Simulation summary

Task: estimate the DFT-r2SCAN result for Ca2MgAg intermetallic in Amm2.
Answer: hull distance 74 meV atom⁻¹, cohesive energy (E_coh) 2.33 eV atom⁻¹, density of states at the Fermi level 0.70 per eV per atom, Sommerfeld constant without mass enhancement 6.64 mJ/(mol K²) and calculated density 2.96 g/cm3

Q: What does DFT-r2SCAN give for NPS2Sc4 in P2/m?
A: The hull distance is 107 meV atom⁻¹, the cohesive energy (E_coh) is 5.73 eV atom⁻¹, the density of states at the Fermi level is 0.34 per eV per atom, the Sommerfeld constant without mass enhancement is 6.40 mJ/(mol K²) and the calculated density is 3.66 g/cm3.

Q: What does DFT-r2SCAN give for MoNiB (molybdenum nickel boride) in P21/m?
A: The hull distance is 54 meV atom⁻¹, the cohesive energy (E_coh) is 5.86 eV atom⁻¹, the density of states at the Fermi level is 0.61 per eV per atom, the Sommerfeld constant without mass enhancement is 4.35 mJ/(mol K²) and the calculated density is 8.95 g/cm3.

Task: estimate the r2SCAN+rVV10 result for Ce6S12Sb in R-3.
Answer: hull distance 48 meV atom⁻¹, cohesive energy (E_coh) 5.41 eV atom⁻¹, density of states at the Fermi level 1.09 per eV per atom, Sommerfeld constant without mass enhancement 48.6 mJ/(mol K²), calculated density 4.61 g/cm3 and formation energy E_f calculated with spin–orbit coupling (SOC) -1.949 eV atom⁻¹

Task: estimate the DFT-r2SCAN result for TiCoRhCu intermetallic in Pmmm.
Answer: hull distance 63 meV atom⁻¹, cohesive energy (E_coh) 5.05 eV atom⁻¹, density of states at the Fermi level 0.36 per eV per atom, Sommerfeld constant without mass enhancement 3.40 mJ/(mol K²) and calculated density 8.93 g/cm3

Q: What does DFT-r2SCAN give for HfMoGa6 in P4/mmm?
A: The hull distance is 50 meV atom⁻¹, the cohesive energy (E_coh) is 3.88 eV atom⁻¹, the density of states at the Fermi level is 0.35 per eV per atom, the Sommerfeld constant without mass enhancement is 6.64 mJ/(mol K²) and the calculated density is 9.10 g/cm3.

Q: What does DFT-r2SCAN give for Sc5Ir6Sn in Immm?
A: The hull distance is 33 meV atom⁻¹, the cohesive energy (E_coh) is 6.49 eV atom⁻¹, the density of states at the Fermi level is 0.32 per eV per atom, the Sommerfeld constant without mass enhancement is 9.1 mJ/(mol K²), the calculated density is 12.47 g/cm3 and the formation energy E_f calculated with spin–orbit coupling (SOC) is -0.948 eV atom⁻¹.

Q: What does DFT-r2SCAN give for La2Pt6Sb in C2/m?
A: The hull distance is 48 meV atom⁻¹, the cohesive energy (E_coh) is 5.89 eV atom⁻¹, the density of states at the Fermi level is 0.39 per eV per atom, the Sommerfeld constant without mass enhancement is 8.28 mJ/(mol K²), the calculated density is 14.41 g/cm3 and the formation energy E_f calculated with spin–orbit coupling (SOC) is -0.909 eV atom⁻¹.

Task: estimate the DFT-r2SCAN result for ZrNiAuAl intermetallic in P-6m2.
Answer: hull distance 43 meV atom⁻¹, cohesive energy (E_coh) 4.97 eV atom⁻¹, density of states at the Fermi level 0.52 per eV per atom, Sommerfeld constant without mass enhancement 4.88 mJ/(mol K²), calculated density 9.44 g/cm3 and formation energy E_f calculated with spin–orbit coupling (SOC) -0.655 eV atom⁻¹

Q: What does DFT-r2SCAN give for Sr3PdSn3 intermetallic in C2/m?
A: The hull distance is 17 meV atom⁻¹, the cohesive energy (E_coh) is 3.54 eV atom⁻¹, the density of states at the Fermi level is 0.35 per eV per atom, the Sommerfeld constant without mass enhancement is 5.74 mJ/(mol K²), the calculated density is 5.63 g/cm3 and the formation energy E_f calculated with spin–orbit coupling (SOC) is -0.784 eV atom⁻¹.

Q: What does DFT-r2SCAN give for Y2Ni3Sn5 in Cmc21?
A: The hull distance is 41 meV atom⁻¹, the cohesive energy (E_coh) is 4.33 eV atom⁻¹, the density of states at the Fermi level is 0.37 per eV per atom, the Sommerfeld constant without mass enhancement is 8.8 mJ/(mol K²), the calculated density is 7.86 g/cm3 and the formation energy E_f calculated with spin–orbit coupling (SOC) is -0.479 eV atom⁻¹.

Q: What does DFT-r2SCAN give for As3Ca4F2Sr2 in I4/mmm?
A: The hull distance is 64 meV atom⁻¹, the cohesive energy (E_coh) is 4.08 eV atom⁻¹, the density of states at the Fermi level is 0.30 per eV per atom, the Sommerfeld constant without mass enhancement is 7.8 mJ/(mol K²) and the calculated density is 3.79 g/cm3.

Task: estimate the DFT-r2SCAN result for VFe2Ir intermetallic in P4/mmm.
Answer: hull distance 76 meV atom⁻¹, cohesive energy (E_coh) 5.51 eV atom⁻¹, density of states at the Fermi level 0.67 per eV per atom, Sommerfeld constant without mass enhancement 6.28 mJ/(mol K²), calculated density 11.47 g/cm3 and formation energy E_f calculated with spin–orbit coupling (SOC) -0.232 eV atom⁻¹

Q: What does DFT-r2SCAN give for Rh4ZnAl5 in P4/mmm?
A: The hull distance is 51 meV atom⁻¹, the cohesive energy (E_coh) is 5.03 eV atom⁻¹, the density of states at the Fermi level is 0.30 per eV per atom, the Sommerfeld constant without mass enhancement is 7.0 mJ/(mol K²) and the calculated density is 7.53 g/cm3.

Task: estimate the DFT-r2SCAN result for Fe2Sb (iron antimonide) in P4/nmm.
Answer: hull distance 42 meV atom⁻¹, cohesive energy (E_coh) 3.92 eV atom⁻¹, density of states at the Fermi level 0.40 per eV per atom, Sommerfeld constant without mass enhancement 2.79 mJ/(mol K²), calculated density 7.93 g/cm3 and formation energy E_f calculated with spin–orbit coupling (SOC) 0.045 eV atom⁻¹

Task: estimate the DFT-r2SCAN result for La2Zn2Si (lanthanum zinc silicide) in C2/m.
Answer: hull distance 46 meV atom⁻¹, cohesive energy (E_coh) 3.63 eV atom⁻¹, density of states at the Fermi level 0.73 per eV per atom, Sommerfeld constant without mass enhancement 8.60 mJ/(mol K²) and calculated density 5.91 g/cm3

Q: What does DFT-r2SCAN give for SrCaNi4Ge2 (strontium calcium nickel germanide) in P-6m2?
A: The hull distance is 4 meV atom⁻¹, the cohesive energy (E_coh) is 4.21 eV atom⁻¹, the density of states at the Fermi level is 0.55 per eV per atom, the Sommerfeld constant without mass enhancement is 10.48 mJ/(mol K²) and the calculated density is 5.78 g/cm3.

Task: estimate the DFT-r2SCAN result for Sc6PdCu5 intermetallic in Cmmm.
Answer: hull distance 0.0 meV atom⁻¹, cohesive energy (E_coh) 4.36 eV atom⁻¹, density of states at the Fermi level 0.63 per eV per atom, Sommerfeld constant without mass enhancement 17.8 mJ/(mol K²) and calculated density 5.61 g/cm3

Task: estimate the r2SCAN+rVV10 result for Ba2SrSnN (barium strontium tin nitride) in P4/mmm.
Answer: hull distance 60 meV atom⁻¹, cohesive energy (E_coh) 3.68 eV atom⁻¹, density of states at the Fermi level 0.60 per eV per atom, Sommerfeld constant without mass enhancement 7.15 mJ/(mol K²), calculated density 5.20 g/cm3 and formation energy E_f calculated with spin–orbit coupling (SOC) -0.752 eV atom⁻¹

Q: What does DFT-r2SCAN give for Ta3Fe2Ru in P4/mmm?
A: The hull distance is 26 meV atom⁻¹, the cohesive energy (E_coh) is 6.77 eV atom⁻¹, the density of states at the Fermi level is 0.58 per eV per atom, the Sommerfeld constant without mass enhancement is 8.22 mJ/(mol K²), the calculated density is 14.07 g/cm3 and the formation energy E_f calculated with spin–orbit coupling (SOC) is -0.205 eV atom⁻¹.

Q: What does DFT-r2SCAN give for TiNbCr intermetallic in Imma?
A: The hull distance is 204 meV atom⁻¹, the cohesive energy (E_coh) is 4.66 eV atom⁻¹, the density of states at the Fermi level is 0.98 per eV per atom, the Sommerfeld constant without mass enhancement is 6.90 mJ/(mol K²) and the calculated density is 6.49 g/cm3.

Task: estimate the DFT-r2SCAN result for La2Zn4AlSi3 in P-4m2.
Answer: hull distance 27 meV atom⁻¹, cohesive energy (E_coh) 3.61 eV atom⁻¹, density of states at the Fermi level 0.28 per eV per atom, Sommerfeld constant without mass enhancement 6.6 mJ/(mol K²) and calculated density 5.73 g/cm3

Q: What does DFT-r2SCAN give for Cm2AsS in R-3m?
A: The hull distance is 0.0 meV atom⁻¹, the cohesive energy (E_coh) is 5.25 eV atom⁻¹, the density of states at the Fermi level is 0.40 per eV per atom, the Sommerfeld constant without mass enhancement is 1.13 ×10⁻⁴ k_B/K per atom, the calculated density is 10.26 g/cm3 and the total magnetization is 0.00 μB per formula unit.

Measurements on CuAuTe4 (kostovite, Pma2) find a density of 7.94 g/cm³ (calculated from cell).
Task: estimate the r2SCAN+rVV10 result for CuAuTe4 in P2/c.
Answer: hull distance 0.0 meV atom⁻¹, cohesive energy (E_coh) 3.06 eV atom⁻¹, density of states at the Fermi level 0.07 per eV per atom, Sommerfeld constant without mass enhancement 1.02 mJ/(mol K²), calculated density 7.99 g/cm3 and formation energy E_f calculated with spin–orbit coupling (SOC) -0.068 eV atom⁻¹

Task: estimate the DFT-r2SCAN result for V2RuRh3 intermetallic in P2/m.
Answer: hull distance 68 meV atom⁻¹, cohesive energy (E_coh) 5.65 eV atom⁻¹, density of states at the Fermi level 0.78 per eV per atom, Sommerfeld constant without mass enhancement 11.04 mJ/(mol K²) and calculated density 10.51 g/cm3

Q: What does DFT-r2SCAN give for TlOsO4 in I41/a?
A: The hull distance is 30 meV atom⁻¹, the cohesive energy (E_coh) is 4.62 eV atom⁻¹, the density of states at the Fermi level is 0.07 per eV per atom, the Sommerfeld constant without mass enhancement is 1.02 mJ/(mol K²), the calculated density is 7.03 g/cm3 and the formation energy E_f calculated with spin–orbit coupling (SOC) is -0.990 eV atom⁻¹.

Task: estimate the DFT-r2SCAN result for ThCo9Si2 (thorium cobalt silicide) in I41/amd.
Answer: hull distance 82 meV atom⁻¹, cohesive energy (E_coh) 5.04 eV atom⁻¹, density of states at the Fermi level 0.68 per eV per atom, Sommerfeld constant without mass enhancement 19.3 mJ/(mol K²), calculated density 9.03 g/cm3 and formation energy E_f calculated with spin–orbit coupling (SOC) -0.232 eV atom⁻¹

Task: estimate the DFT-r2SCAN result for La2Ir4InSb3 (lanthanum iridium indium antimonide) in P-4m2.
Answer: hull distance 15 meV atom⁻¹, cohesive energy (E_coh) 5.36 eV atom⁻¹, density of states at the Fermi level 0.60 per eV per atom, Sommerfeld constant without mass enhancement 14.2 mJ/(mol K²), calculated density 11.7 g/cm3 and formation energy E_f calculated with spin–orbit coupling (SOC) -0.708 eV atom⁻¹

Task: estimate the DFT-r2SCAN result for Ca2ZnIn intermetallic in Fm-3m.
Answer: hull distance 30 meV atom⁻¹, cohesive energy (E_coh) 2.42 eV atom⁻¹, density of states at the Fermi level 0.50 per eV per atom, Sommerfeld constant without mass enhancement 4.72 mJ/(mol K²) and calculated density 4.07 g/cm3

Task: estimate the DFT-r2SCAN result for Au7Sn3 intermetallic in C2/m.
Answer: hull distance 50 meV atom⁻¹, cohesive energy (E_coh) 3.40 eV atom⁻¹, density of states at the Fermi level 0.35 per eV per atom, Sommerfeld constant without mass enhancement 8.3 mJ/(mol K²), calculated density 14.11 g/cm3 and formation energy E_f calculated with spin–orbit coupling (SOC) -0.023 eV atom⁻¹

Q: What does DFT-r2SCAN give for Sc2ZrAl intermetallic in I-4m2?
A: The hull distance is 66 meV atom⁻¹, the cohesive energy (E_coh) is 4.57 eV atom⁻¹, the density of states at the Fermi level is 0.57 per eV per atom, the Sommerfeld constant without mass enhancement is 5.36 mJ/(mol K²) and the calculated density is 4.01 g/cm3.

Q: What does DFT-r2SCAN give for YAg4Al8 intermetallic in I4/mmm?
A: The hull distance is 25 meV atom⁻¹, the cohesive energy (E_coh) is 3.57 eV atom⁻¹, the density of states at the Fermi level is 0.26 per eV per atom, the Sommerfeld constant without mass enhancement is 8.1 mJ/(mol K²) and the calculated density is 5.42 g/cm3.